PBE0 predicts that Ca2Zn3O5 in R3m has a computed E_gap of 3.60 eV.

DFT (r2SCAN) gives Ca2Si3O8 in C2/m a computed E_gap of 5.15 eV.

r²SCAN+rVV10 predicts that AsTeO4Br in P21/m has a computed E_gap of 2.75 eV.

rMGGAC predicts that Y3Ru2Cu in P4/mmm has a computed E_gap of 0.00 eV.

DD-r²SCANH gives C4H8N10O8 in P-1 (+3% biaxial strain in the (001) plane) a computed E_gap of 5.43 eV.

hybrid DFT (HSE06) predicts that Sr5Cd3Sb3F7 in P4/nmm has a computed E_gap of 1.67 eV.

r²SCANh predicts that Fe4Mo3O14 in I-42m has a computed E_gap of 0.00 eV.

hybrid DFT (HSE06) gives KNiIrCl6 in P312 a computed E_gap of 3.58 eV.

hybrid DFT (HSE06) predicts that Ir2PtPd in P4/mmm has a computed E_gap of 0.00 eV.

r²SCAN+U+rVV10 gives VO(HPO4)·2H2O in P21/c a computed E_gap of 1.92 eV.

hybrid DFT (HSE06) gives ordered Ga0.75Al0.25P0.25As0.75 in Pmm2 (-1.5% uniaxial strain along [100]) a computed E_gap of 1.76 eV.

rev-vdW-DF2 gives Ni5Si in Cmmm a computed E_gap of 0.00 eV.

hybrid DFT (HSE06) gives Ag3SiF7 in Cm a computed E_gap of 3.06 eV.

hybrid DFT (HSE06) gives Li7TaO6 in R3 (+1.5% shear strain between [11-20] and [1-100]) a computed E_gap of 6.13 eV.

DFT (r2SCAN) predicts that Dy2Fe17N3 in R-3m (remark: 4f levels left out) has a computed E_gap of 0.00 eV.

hybrid DFT (HSE06) predicts that HfRuFeGe in F-43m has a computed E_gap of 1.27 eV.